DFT results

derived from the RPA on formation and cohesion (on PBEsol's orbitals) run on B2 FeSi finished: heat of formation per weight by the RPA = 0.649 kJ/g